cubic Ag3Ni4O12Sc in Im-3, cubic
functional: r²SCAN
bulk elastic modulus: 218 GPa

(100) elpasolite BiCs2F6Na surface, outermost layer NaBiF4, subsurface Cs2F2, from the bulk band edges
functional: r²SCAN
surface ionisation energy: 5.87 eV

monoclinic AgGeLaTe3 in P2_1/m, monoclinic
functional: r²SCAN+rVV10
electric field gradient (EFG) V_zz at germanium nuclei: -5.59 ×10²¹ V/m²
electric field gradient asymmetry η at the germanium nucleus: 0.27
abs(C_Q) for Ge: 26.5 MHz
highest nuclear quadrupole resonance frequency of germanium: 4.39 MHz

(110) orthorhombic Au3Ca2Y surface in Cmmm, orthorhombic, outermost layer Au, subsurface Ca, Au and Y and, on the other side, outermost layer Ca, subsurface Au and Y
functional: r²SCAN
mean E_surf: 0.97 J/m^2
mean direction-averaged surface stress (tensile positive): 0.3 N/m

ThMn2Ge2 in I4/mmm
functional: r²SCAN
450 nm reflectance: 46 %
550 nm reflectance: 51 %
633 nm reflectance: 51 %
650 nm reflectance: 50 %

orthorhombic BCo6Ge2 in Amm2, orthorhombic
functional: r²SCAN
abs(C_Q) for B: 0.239 MHz
highest nuclear quadrupole resonance frequency of boron: 0.128 MHz

triclinic Ag2PSe5 in P1, triclinic
functional: r²SCAN+rVV10
single-crystal elastic constant C24: 0.1 GPa
single-crystal elastic constant C25: -2.2 GPa
single-crystal elastic constant C26: -6.2 GPa
single-crystal elastic constant C34: 0.4 GPa
single-crystal elastic constant C35: -4.8 GPa
single-crystal elastic constant C36: -0.9 GPa

tetragonal Ga2O6Sr3 in I4/mmm, tetragonal, silicon-on-gallium substitution, optimal growth conditions for forming the defect
functional: r²SCAN with HSE06 band edges
E_form (E_F at midgap): 0.57 eV

monoclinic Bi4ClI3Se4 in Cm, monoclinic
functional: r²SCAN+D4
E_form: -0.64 eV atom⁻¹

AlTi4N3 (0001) (P6_3/mmc) on top of PbSb2O6 (11-20) (P-31m)
functional: r²SCAN+rVV10
shortest nearest-neighbour distance across the interface: 1.99 Å
interface dipole (ID): 0.41 eV

monoclinic Co2SnY2 in C2/c, monoclinic
functional: r²SCAN with spin–orbit coupling
Y orbital moment for magnetization along the b axis: -0.001 Bohr magnetons
Co orbital moment for magnetization along the b axis: 0.073 Bohr magnetons

beta-Ga2Se3 in Cc
functional: HSE06
calculated smallest direct band-gap energy E_g,dir: 2.12 eV
calculated band gap including spin-orbit coupling: 2.06 eV
measured: band gap 1.98 eV (β, 300 K, electrical), band gap 2.04 eV (β, 77 K, indirect, electroabsorption)

cubic FeHfIrTi in F-43m, cubic
functional: r²SCAN
DOS at E_F: 0.40 per eV per atom

monoclinic AsLa6P3Se2 in C2, monoclinic, +0.8% equibiaxial strain in (100)
functional: r²SCAN
a: 7.423 Å
unit-cell parameter b: 13.08 Å
c-axis length: 7.520 Å
mass per unit volume: 5.606 g/cc
average distance from each atom to its closest neighbor: 3.011 Å
smallest first-neighbour distance of lanthanum: 2.990 Å

(130) orthorhombic Ag3Al5Ba surface in Cmcm, orthorhombic
functional: r²SCAN
surface energy: 0.94 J/m^2

Co6BSn2 in P-62m, on the lattice of Co6BGe2
functional: PBEsol+DMFT
largest local d moment surviving at long times in the paramagnet: 0.396 Bohr magnetons
instantaneous d-shell moment (maximum over sites): 1.432 Bohr magnetons
quasiparticle mass enhancement: 1.677